DFT results

When TiNbSnC in P6_3mc is calculated with PET-MAD-S 1.6 (machine-learned potential), the formation energy is -0.69 eV per atom.

We ran r2SCAN+rVV10 on TaSe3 in Pmmn and found that its formation energy is -0.67 eV per atom.

We ran SCAN on CaTlInPbBr6 in R3 (remark: doubtful: it includes the strain energy of another functional's geometry) and found that its formation energy is -1.41 eV per atom.

When ScTiCo4 in F-43m is calculated with DFT-PBEsol, the formation energy is -0.35 eV per atom.